compound	space group	system	method	remark	result
LiNb7O12	P2_1/c	-	r²SCAN	-	niobium 4d occupation number per atom 3.1; Nb 4d-band center vs. VBM (occupied states) -3.70 eV; oxygen 2p occupation number per atom 4.9; O 2p-band center vs. VBM (occupied states) -4.88 eV
NbV2Ir3	P4/mmm	-	r2SCAN + spin-orbit coupling	-	orbital moment of Nb for c-axis magnetisation -0.002 μB; orbital moment of V for c-axis magnetisation 0.055 μB; mL(V) with spins along the a direction 0.014 μB
CuScS2	P3m1	-	HSE06 + spin-orbit coupling	-	undoped Seebeck coefficient at 900 K in the density-of-states scattering model 307 μV K⁻¹
Hg4MnSe4Te	I-4	-	PET-OMat-S (machine-learned potential)	without LO-TO splitting	highest-frequency Γ mode without LO–TO splitting 198 cm-1
Pm-3m SrTiO3(110) on R-3m Bi2Te3(0001)	-	-	r2SCAN+rVV10	-	separation work 0.31 J/m2; shortest nearest-neighbour distance across the interface 3.21 Å; interface dipole potential 0.09 eV
InBiTe2	R-3m	-	RPA@r2SCAN	-	enthalpy of formation -0.3 eV atom⁻¹
Ba2Zr7O16	R-3	Zr on Ba's site	r2SCAN with HSE06 band edges	further charges may be stable	emission FWHM at 300 K for hole capture in charge state +1 0.64 eV
ScNi2Zn	Immm	-	HSE06	-	calculated band gap 0.0 eV
BeMgSn2As4	I-42m	-	PET-OMat-S+D3(BJ) (machine-learned potential)	without LO-TO splitting	highest-frequency Γ mode without LO–TO splitting 526 cm-1
C4HBr2NO2	P21/c	-	r2SCAN+rVV10	-	average atomic basin volume of carbon from Bader analysis 7.5 Å3; average atomic basin volume of hydrogen from Bader analysis 2.5 Å3; average atomic basin volume of oxygen from Bader analysis 17.6 Å3; average atomic basin volume of nitrogen from Bader analysis 14.2 Å3; average atomic basin volume of bromine from Bader analysis 33.8 Å3
Ba2PdPt3As4	P-4m2	-	r²SCAN	-	zz component of the Ba electric-field-gradient tensor in its principal axis system 1.10 ×10²¹ V/m²; EFG asymmetry parameter η at the Ba site 0.47; unsigned quadrupole coupling constant (QCC) of Ba 6.27 MHz; highest-frequency Ba NQR line 3.25 MHz
CsSb(SO4)F2	Pna21	-	r²SCAN	-	E above hull 0.0 meV atom⁻¹; cohesive energy (E_coh) 4.16 eV atom⁻¹; crystal density 4.15 g/cc; ΔHf (incl. SOC) -2.014 eV atom⁻¹
YPtAs	P63/mmc	-	r²SCAN	-	zz component of the As electric-field-gradient tensor in its principal axis system -9.53 ×10²¹ V/m²; EFG asymmetry parameter η at the As site 0.00; unsigned quadrupole coupling constant (QCC) of As 71.7 MHz; highest-frequency As NQR line 35.8 MHz
MoSi2(001) (I4/mmm) grown on Cu(100) (Fm-3m)	-	-	r2SCAN+rVV10	-	separation work 3.44 J/m2; shortest nearest-neighbour distance across the interface 2.26 Å; work function of MoSi2 minus that of Cu -0.0725 eV
SrRhPdP2	I-4m2	-	r²SCAN	-	plasma frequency ωp 3.62 eV; rms band velocity at the Fermi level 3.61 ×10⁵ m/s; λ × ρ0 17.1 ×10⁻¹⁶ Ω m²; lowest free-carrier plasma energy 2.85 eV; maximum plasma frequency 4.80 eV; ρλ along the most favorable axis 10.7 ×10⁻¹⁶ Ω m²
TiRh5Al4	P4/mmm	-	r²SCAN	-	zz component of the Ti electric-field-gradient tensor in its principal axis system -0.74 ×10²¹ V/m²; EFG asymmetry parameter η at the Ti site 0.00; unsigned quadrupole coupling constant (QCC) of Ti 4.43 MHz; highest-frequency Ti NQR line 0.950 MHz
Pt3Ni on amorphous Al2O3	-	-	r²SCAN	a learned potential made the glass; this method failed a lab check: effective work function on HfO₂	effective metal work function 5.11 eV
LaPt2GaGe	P4/nmm	-	r²SCAN	-	calculated band gap 0.0 eV
Be2Sn2As3P	C2	C on As's site, site 4c at 0.25 0.74 0.7	HSE06	-	acceptor ionization energy (0/-) 0.03 eV; (0/-) acceptor level below the conduction band 1.33 eV
Rb2LiIrBr6	P-3m1	on the lattice of Cs2LiIrBr6	HSE06	-	calculated direct band gap 3.120 eV
Cs2AuCl	Cmcm	-	r2SCAN+rVV10	-	enthalpy of formation -1.3 eV atom⁻¹
Ga4SnSb2Te	I-42m	-	HSE06+D3	-	enthalpy of formation -0.2 eV atom⁻¹
C7H5Cl2O2Re	P2_1/m	-	r2SCAN+rVV10 shifted to the HSE06 gap	-	long-wavelength index of refraction 1.93; high-frequency dielectric constant 3.72; refractive index at 589 nm 1.99; long-wavelength refractive-index anisotropy 0.140; birefringence at 589 nm 0.158; Abbe number (νd) 20
OsO2 contact to AlN(000-1)	-	-	r2SCAN with HSE06 band edges	this method failed its lab check	electron barrier height 2.40 eV; hole barrier height 3.21 eV
TaNb3As2P2	Cm	-2.4% biaxial strain in the (001) plane	GGA-PBEsol	-	elastic strain energy 17.92 meV atom⁻¹; half-trace of the in-plane stress tensor (compression negative) -7.573 GPa
ordered In0.5Al0.5Se	C2/c	-	HSE06 + spin-orbit coupling	-	undoped electrical conductivity over relaxation time along the best-conducting direction at 300 K 3.9e-05 ×10¹⁸ per Ω m s; undoped electrical conductivity over relaxation time along the best-conducting direction at 600 K 0.025 ×10¹⁸ per Ω m s; undoped electrical conductivity over relaxation time along the best-conducting direction at 900 K 0.29 ×10¹⁸ per Ω m s; electrical conductivity divided by relaxation time (undoped, second-best conducting axis, 300 K) 2.2e-05 ×10¹⁸ per Ω m s; electrical conductivity divided by relaxation time (undoped, second-best conducting axis, 600 K) 0.013 ×10¹⁸ per Ω m s; electrical conductivity divided by relaxation time (undoped, second-best conducting axis, 900 K) 0.15 ×10¹⁸ per Ω m s
Tb2Fe2Si2C	C2/m	-	r²SCAN	-	density of states at the Fermi level 0.33 per eV per atom
LiLa4Mn3O12	P-1	-	r2SCAN+U	-	Mn–O nearest-neighbor distance 1.86 Å; Li–O nearest-neighbor distance 2.02 Å; La–O nearest-neighbor distance 2.41 Å
BaGaAlS4	P4/nbm	electrons	r2SCAN + spin-orbit coupling	-	Seebeck coefficient α for a doping density of 1e+18/cm³ at 900 K -531 μV K⁻¹; Seebeck coefficient α for a doping density of 1e+19/cm³ at 900 K -335 μV K⁻¹; Seebeck coefficient α for a doping density of 1e+20/cm³ at 900 K -160 μV K⁻¹
AgAl5S8	F-43m	(100) slab, terminated by a half-occupied layer of Ag, with 2 S beneath, from the bulk band edges	HSE06	-	surface ionization potential (IP) 6.0 eV
Mg3NbRh4	I4/mmm	-	r²SCAN	-	enthalpy of formation -0.6 eV atom⁻¹
Cs2HgGeS4	C2	-	r²SCAN	doubtful: two programs disagree under PBEsol	harmonic mean of the directional hole effective masses 2.802 m0